Simulation summary

When Th2W2Fe15 (R-3m) is calculated with DFT-r2SCAN, the net magnetic moment is 35.13 μB per formula unit.

We ran DFT-PBE on YPtB (P213) and found that its net magnetic moment is 0.00 μB per formula unit.

We ran DFT-PBEsol on Mg13Ag12Al4Ge16 (I-43m) and found that its net magnetic moment is 0.00 μB per formula unit.

We ran DFT-r2SCAN on CaBeO2 (I-42d) and found that its net magnetic moment is 0.00 μB per formula unit.

We ran DFT-PBEsol on BaCo2As2 (I4/mmm) and found that its net magnetic moment is 0.10 μB per formula unit.

We ran DFT-r2SCAN on Ti4CoIr (C2/m) and found that its net magnetic moment is 0.8 μB per formula unit.

When Y3O3BrCl2 (Pmmn) is calculated with DFT-r2SCAN, the net magnetic moment is 0.00 μB per formula unit.

We ran r2SCAN+U on KBaGdMo3O12 (Cc) (remark: the magnetic order is undecided) and found that its net magnetic moment is 0.00 μB per formula unit.

We ran r2SCAN+U on YCoF7 (P21/c) and found that its net magnetic moment is 0.00 μB per formula unit.

When WCo4Rh4 (Cm) is calculated with DFT (LDA) (remark: another spin order may be lower), the net magnetic moment is 5.68 μB per formula unit.

We ran r2SCANh on Ag24NbSb7S32 (Cm) and found that its net magnetic moment is 0.00 μB per formula unit.

When nickel orthotellurate (Ni3TeO6) (R3) is calculated with r2SCAN+D3 (remark: in its own antiferromagnetic order), the net magnetic moment is 0.00 μB per formula unit.

We ran r2SCAN+rVV10 on Pd4PbGeAs2 (Pm) and found that its net magnetic moment is 0.00 μB per formula unit.

We ran r2SCAN+U+rVV10 on LiAlTiO4 (Imma) and found that its net magnetic moment is 0.00 μB per formula unit.

We ran r2SCAN+rVV10 on titanium trisulfide (TiS3) (P21/m) and found that its net magnetic moment is 0.00 μB per formula unit.

We ran PBEsol+SOC on NiCu (Pm-3m) and found that its net magnetic moment is 0.22 μB per formula unit.

When VSnS3Se (P3m1) is calculated with HSE06+D3(BJ) (remark: another spin order may be lower), the net magnetic moment is 1.08 μB per formula unit.

When BaSnSe2S (Pnma) is calculated with r2SCAN+rVV10, the net magnetic moment is 0.00 μB per formula unit.

We ran DFT-r2SCAN on Ti5Ir3 (P4/mmm) and found that its net magnetic moment is 0.00 μB per formula unit.

When Cs4FeWO8 (P21/m) is calculated with r2SCAN+U (remark: the magnetic order is undecided), the net magnetic moment is 0.00 μB per formula unit.

We ran r2SCAN+rVV10 on TlHfSeS (P3m1) and found that its net magnetic moment is 0.00 μB per formula unit.

When BaLu2Si2 (P-3m1) is calculated with DFT-r2SCAN, the net magnetic moment is 0.00 μB per formula unit.

We ran DFT-r2SCAN on L21 Ru2FeSn and found that its net magnetic moment is 4.34 μB per formula unit.

We ran DFT-r2SCAN on Hf3B (P-6m2) and found that its net magnetic moment is 0.00 μB per formula unit.